- Ti2Ca5As6 (Pbam, No. 55): r2SCAN meta-GGA volume of the conventional unit cell (26 atoms) 649.0 Å³, volume per atom 24.96 Å³
- AlNaS2 (I-42d, No. 122): r2SCAN meta-GGA volume of the conventional unit cell 360.3 Å³, number of formula units Z 4
- CrRhSn2 (Amm2): r2SCAN meta-GGA volume of the conventional unit cell 2931 Å³, number of formula units Z 38
- Mg2Pd5Al (Pbam): EAM (force field) (remark: doubtful: it relaxed to a cell whose proportions differ from the given one's by over 8%) volume of the conventional unit cell (Z = 2) 260.8 Å³
- platinum disulphide (P2_1/c, No. 14): r²SCAN+D4 volume of the conventional unit cell (Z = 4) 238.3 Å³
- InY2N3 (Immm, No. 71): SevenNet-l3i5 (machine-learned potential) volume of the conventional unit cell 171.4 Å³, number of formula units Z 2, volume per atom 14.29 Å³
- PtRuCaSi2 (I-4m2, No. 119): HSE12 volume of the conventional unit cell 166.7 Å³, number of formula units Z 2
- WO2 (P63/mmc): DFT-LDA volume of the conventional unit cell (Z = 2) 67.48 Å³, volume per atom 11.25 Å³
- Nb6V4CrFe (C2/m): DFT (PBEsol) volume of the conventional unit cell 355.3 Å³, number of atoms in the cell 24, volume per atom 14.81 Å³
- Zr8ZnPb7O24 (P1, No. 1): DFT (PBEsol) volume of the conventional unit cell 573.6 Å³, number of atoms in the cell 40
- nitryl fluoride (Cmcm, No. 63): r²SCAN+rVV10 volume of the conventional unit cell 207.5 Å³, number of formula units Z 4, volume per atom 12.97 Å³
- LiInO (P4/mmm, No. 123): DFT (PBEsol) volume of the conventional unit cell 39.70 Å³, number of formula units Z 1, volume per atom 13.23 Å³
- Pd6RhCr (P4/mmm, No. 123): r2SCAN meta-GGA volume of the conventional unit cell 118.1 Å³, number of formula units Z 1
- PdHgRbF6 (C2, No. 5): r2SCAN meta-GGA volume of the conventional unit cell 346.0 Å³, number of formula units Z 2
- Zn3CoSc4 (P4/mmm, No. 123): r2SCAN meta-GGA volume of the conventional unit cell (8 atoms) 142.2 Å³, volume per atom 17.78 Å³
- PdNa2Br6 (R-3, No. 148): HSE06+D3(BJ) volume of the conventional unit cell (hexagonal axes) 702.8 Å³, number of formula units Z 3
- SnAuBa (P-6m2, No. 187): r2SCAN meta-GGA (remark: doubtful: it relaxed to a cell whose proportions differ from the given one's by over 8%) volume of the conventional unit cell 94.55 Å³, number of atoms in the cell 3
- ordered Ta0.5Nb0.5O2 (C2/m, No. 12): r2SCAN meta-GGA volume of the conventional unit cell 325.2 Å³, number of atoms in the cell 24
- LaPb2TaO6 (Amm2): DFT (PBE) volume of the conventional unit cell (20 atoms) 373.0 Å³, volume per atom 18.65 Å³
- GeSb2Te (P6_3mc, No. 186): r²SCAN+rVV10 volume of the conventional unit cell (Z = 2) 242.7 Å³
- ZrHfCo4Si4 (P4/mmm, No. 123): DFT (PBEsol) volume of the conventional unit cell 130.6 Å³, number of formula units Z 1
- InGa2As2Bi (P3m1): PET-OMAD-S (machine-learned potential) volume of the conventional unit cell 164.5 Å³, number of atoms in the cell 6
- Zn3PbTeSSe2 (Cm, No. 8): DFT-LDA volume of the conventional unit cell (Z = 2) 391.0 Å³
- VTaMgO6 (Cm, No. 8): LDA+U volume of the conventional unit cell 203.2 Å³, number of formula units Z 2
- Cu2AgPt (Pmm2, No. 25): EAM (force field) volume of the conventional unit cell 111.4 Å³, number of formula units Z 2
- Ni3Ge2 (Pmmn): r2SCAN meta-GGA volume of the conventional unit cell 124.5 Å³, number of formula units Z 2, volume per atom 12.45 Å³
- MoNb5HfN7 (I4mm, No. 107): DFT (PBEsol) volume of the conventional unit cell 295.8 Å³, number of formula units Z 2
- Zn3BeS4 (I-42m, No. 121): DFT (PBEsol) volume of the conventional unit cell 284.4 Å³, number of formula units Z 2
- Pd3Ge (Pm-3m, No. 221): HISS volume of the conventional unit cell 58.47 Å³, number of atoms in the cell 4, volume per atom 14.62 Å³
- CrWO4 (Cmmm, No. 65): DFT (PBE) volume of the conventional unit cell (12 atoms) 128.7 Å³
- Pt5CdAs (P4/mmm, No. 123): DFT-LDA volume of the conventional unit cell 111.1 Å³, number of formula units Z 1
- TiSi3C4 (P3m1, No. 156): r2SCAN meta-GGA volume of the conventional unit cell 88.03 Å³, number of atoms in the cell 8